Simulation summary

r²SCAN gives O4Rb2Te (C2/m) an average Bader volume per Rb atom of 26.4 Å3, an average Bader volume per Te atom of 13.6 Å3 and an average Bader volume per O atom of 19.8 Å3.